DFT results

When H in an interstitial position in stannite CZSiS in I-42m, tetragonal is calculated with HSE06, the transition level ε(+/-) measured from the VBM is 1.19 eV and the transition level ε(+/-) measured down from the CBM is 1.35 eV.
We ran r2SCAN+D3(BJ) on ordered Hf0.25Zr0.75S2 in P2/m, monoclinic (remark: doubtful) and found that its CBM effective mass is 0.67 m0.
We ran rev-vdW-DF2 on Sn2CP4 in Aea2, orthorhombic (remark: doubtful: it includes the strain energy of another functional's geometry) and found that its heat of formation is 0.4 eV per atom.
We ran r2SCAN on ZnNi4V in C2/m, monoclinic and found that its absolute value of the nuclear quadrupole coupling constant of zinc is 7.89 MHz and its maximum zinc nuclear quadrupole resonance (NQR) frequency is 2.34 MHz.
When Li4TeO5 in P-1, triclinic is calculated with r2SCAN, the bulk elastic modulus is 83 GPa.
We ran PBEsol on a neutral Bi interstitial in Bi2MgSrCs2 in P-4m2, tetragonal (calculated in a cell of 24 atoms) and found that its total spin moment per cell is 1 μ_B and its max. atomic spin moment ms is 0.161 μ_B.
We ran r2SCAN on Ga3Mg6Ba2 in P-62m, hexagonal and found that its average volume of barium atoms by Bader partitioning is 30.4 Å^3, its average volume of magnesium atoms by Bader partitioning is 14.9 Å^3 and its average volume of gallium atoms by Bader partitioning is 51.1 Å^3.
When Mg2Cd3ZnS6 in P2/m is calculated with r2SCAN, the calculated E_gap is 0.8 eV.
When paradamite (Zn2AsO5H) is calculated with r2SCAN, the mean on-site interatomic force constant (IFC) for Zn is 160 N/m, the mean on-site interatomic force constant (IFC) for H is 270 N/m, the mean on-site interatomic force constant (IFC) for As is 786 N/m and the mean on-site interatomic force constant (IFC) for O is 292 N/m.
We ran r2SCAN + spin-orbit coupling on CB electrons in GaInCuAgTe4 in I-4, tetragonal (remark: The undoped crystal's own electrons and holes change the coefficient by 10 μV/K or more up to 10¹⁸ per cm³ at 900 K, and the second set's often at heavier doping and lower temperature too. Those values hang on the gap, and on giving electrons and holes the same relaxation time. r2SCAN usually makes a gap too narrow. HSE06 gives these bands a gap of 0.90 eV) and found that its Seebeck coefficient (1e+18 cm⁻³ doping, 900 K) is -235 uV/K, its Seebeck coefficient (1e+19 cm⁻³ doping, 900 K) is -200 uV/K and its Seebeck coefficient (1e+20 cm⁻³ doping, 900 K) is -141 uV/K.
When MnMoCaP2 in I-4m2, tetragonal is calculated with PET-OMat-S (machine-learned potential), the volume per atom is 17 Å^3/atom.
We ran r2SCAN+rVV10 on melt-quenched amorphous As39Ge24Se37 (remark: a learned potential made the glass) and found that its average BEC of As is 0.21 e, its average BEC of Ge is 1.99 e and its average BEC of Se is -1.52 e.
When Ga8AuAg2 in C2/m, monoclinic is calculated with r2SCAN, the electric field gradient (EFG) Vzz at silver nuclei is 2.22 ×10²¹ V/m².
When Ca3(BO3)2 in R-3c (gap: HSE06, wavelength: 589, thickness: 500) is calculated with r2SCAN, the calculated Kane energy EP of the lowest direct interband transition is 0.00 eV.
When GaTcTi2 in P4/mmm, tetragonal is calculated with r2SCAN, the reflection dip wavelength λ_dip is 700 nm and the reflectance at the local minimum of the reflection spectrum is 52 %.
We ran r2SCAN on KSmHP3O10 in P-1 and found that its bulk elastic modulus is 42 GPa.